Simulation summary

- ordered Na0.5Li1.5S [P-4m2, #115]: r²SCAN+D3(BJ) cell volume (6 atoms) 102.8 Å³, volume per atom 17.13 Å³
- Bi1 Ca4 N1 Te1 [Cmcm, #63]: r²SCAN+rVV10 unit cell volume 733.0 Å³, number of formula units Z 4
- B3 Cd4 Lu1 O10 [Cm, #8]: r²SCAN+rVV10 unit cell volume 417.6 Å³, number of formula units Z 2, volume per atom 11.60 Å³
- Ba4 P4 Sn1 [P-43n, #218]: r²SCAN+rVV10 conventional cell volume (Z = 8) 2359 Å³, volume per atom 32.76 Å³